{"formula": "hexagonal Li3N (lithium nitride)", "sg": "P6/mmm", "xc": "vdW-DF2", "volume of the conventional unit cell (Z = 1) [Å³]": 44.68}
{"formula": "tetragonal BaSrTi2O6 (barium strontium titanium oxide)", "sg": "I4mm", "xc": "hybrid DFT (HSE06)", "volume of the conventional unit cell (20 atoms) [Å³]": 247.4}